DFT (r2SCAN) gives ScCu$_4$ [I4/m, tetragonal] a permittivity at 633 nm (ε1) of -4.9 and a permittivity at 633 nm (ε2) of 26.